## MgRbCsBr2Cl2 [Pnma, #62]
r2SCAN results
unit cell volume (28 atoms): 983.1 Å³

## intermetallic Pt2In3 [P-3m1, #164]
PET-OMat-S (machine-learned potential) results
cell volume V (5 atoms): 104.2 Å³

## strontium orthostannate [P21/m, #11]
r2SCAN results
volume of the unit cell (14 atoms): 249.9 Å³
volume per atom: 17.85 Å³

## ZnSnSe [P3m1]
OFR2 results
unit cell volume: 65.60 Å³
number of formula units Z: 1